Simulation summary

compound	symmetry	theory	energy above the convex hull [meV per atom]	cohesive energy [eV atom⁻¹]	DOS at the Fermi level [per eV per atom]	band-structure Sommerfeld coefficient γ_band [mJ/(mol K²)]	calculated density [g/cc]	formation energy with SOC [eV atom⁻¹]
orthorhombic Ce₃Ir₂Cu₂Si₄	Immm	r2SCAN	0.0	5.66	0.74	19.2	8.48	-0.869
hexagonal Ag₅Au	P-62m	r2SCAN	7	3.00	0.27	3.78	11.74	-0.034
tetragonal CaSbTe₂F	P4/nmm	r²SCAN+rVV10	77	3.84	0.019	0.20	5.43	-1.655
trigonal Cs₃Sn₂Br₉	P-3m1	r²SCAN+rVV10	12	3.02	0.02	0.8	4.55	-1.406